Simulation summary

When a substitutional antimony impurity at the tin site (Sb_Sn) in Ruddlesden–Popper Ba3Sn2O7 is calculated with DD-RSH-CAM, the (+/0) defect level above the top of the valence band is 4.82 eV and the (+/0) defect level below the bottom of the conduction band is 0.02 eV. We ran r²SCAN on Hf2Ta2Ir [I4/mmm] and found that its cell volume per atom is 18.4 Å³/atom. When Ba2Pd6SnAs [R-3m] is calculated with r²SCAN, the ε_2^inter(3 eV) is 8.5 and the ε_2^inter(5 eV) is 4.7. We ran r²SCAN on Mg2RhIrO8 [Cmmm] and found that its electric field gradient V_zz at Mg is -0.26 ×10²¹ V/m², its Mg-site field-gradient asymmetry parameter is 0.78, its magnitude of the Mg quadrupole coupling constant is 1.25 MHz, its highest zero-field quadrupole resonance frequency of the Mg nuclei is 0.342 MHz and its electric field gradient V_zz at Rh is -3.78 ×10²¹ V/m².